Calculated properties

Mg2AgZnGa [P21/m] | DFT (r2SCAN) | cell volume per atom 18 Å3/atom